First-principles data

## Pt1 S1 Sn1 Te3 (space group P3m1)
rVV10 results
unit cell volume: 162.5 Å³
number of formula units Z: 1

## orthorhombic SrH2
MACE-MPA-0 (machine-learned potential) results
unit cell volume (12 atoms): 182.2 Å³
volume per atom: 15.18 Å³

## CeGd2NpO6 (space group Pm)
r²SCAN results
unit cell volume: 149.0 Å³
number of formula units Z: 1
volume per atom: 14.90 Å³

## Al1 In3 N5 Y1 (space group R3m)
r²SCAN results
unit cell volume (hexagonal axes): 452.2 Å³
number of atoms in the cell: 30

## Ba2 H1 Sb1 (space group P4/nmm)
GGA-PBEsol results
unit cell volume: 245.2 Å³
number of atoms in the cell: 8

## ordered BaZr0.5Ti0.5O3 (space group Fm-3m)
SevenNet-l3i5+D3(BJ) (machine-learned potential) results
unit cell volume (40 atoms): 557.8 Å³

## Al4 As2 N1 P1 (space group I-4)
r²SCAN results
unit cell volume: 292.8 Å³
number of formula units Z: 2
volume per atom: 18.30 Å³

## ordered Hf0.5Zr1.5Al (space group P-3m1)
HSE results
unit cell volume (6 atoms): 122.2 Å³

## In1 P1 S1 Zn1 (space group R3m)
HSE06+D3 results
unit cell volume (hexagonal axes): 266.8 Å³
number of formula units Z: 3

## Cu2 Lu2 O5 (space group C2/m)
MACE-MPA-0 (machine-learned potential) results
unit cell volume (Z = 2): 213.1 Å³

## Ge1 Se1 U2 (space group C2/c)
r2SCAN+D4 results
unit cell volume (16 atoms): 404.8 Å³

## C1 In2 S1 V1 (space group P-6m2)
PET-OMat-S (machine-learned potential) results
unit cell volume: 96.64 Å³
number of atoms in the cell: 5

## CBrF3 (space group Cmc21)
r2SCAN+rVV10 results
unit cell volume (20 atoms): 336.2 Å³
volume per atom: 16.81 Å³

## LuFe4Ge2 (space group Pnnm)
r²SCAN results
unit cell volume: 204.8 Å³
number of atoms in the cell: 14
volume per atom: 14.63 Å³

## Co1 Ir3 Sb4 Zr4 (space group P-43m)
MACE-MPA-0 (machine-learned potential) results
unit cell volume (12 atoms): 247.1 Å³

## Ag3 Al4 (space group R-3m)
GGA-PBEsol results
unit cell volume (hexagonal axes, Z = 3): 342.3 Å³
volume per atom: 16.30 Å³

## Ba1 Ge1 Na2 S1 Se3 (space group Cm)
HSE results
unit cell volume: 439.6 Å³
number of formula units Z: 2
volume per atom: 27.47 Å³

## ordered Ta0.5Nb0.5C (space group R-3m)
MACE-MPA-0 (machine-learned potential) results
unit cell volume (hexagonal axes, 12 atoms): 135.9 Å³

## C2 Ta1 V1 (space group Pmm2)
GGA-PBEsol results
remark: doubtful
unit cell volume (4 atoms): 40.86 Å³

## Hf1 S1 Te3 W1 (space group Cm)
r2SCAN+rVV10 results
unit cell volume: 310.0 Å³
number of formula units Z: 2

## vacancy-ordered double perovskite Cs2SnCl6
WC results
unit cell volume: 1122 Å³
number of atoms in the cell: 36

## Mg1 O1 Sc3 (space group Pmmm)
rMS-RPBEl results
unit cell volume: 96.10 Å³
number of atoms in the cell: 5
volume per atom: 19.22 Å³

## Al1 Cd2 Pt5 Si7 (space group C2/c)
r²SCAN results
unit cell volume (60 atoms): 1017 Å³

## Hf4S7Te (space group R3m)
MACE-MPA-0 (machine-learned potential) results
unit cell volume (hexagonal axes): 877.4 Å³
number of formula units Z: 3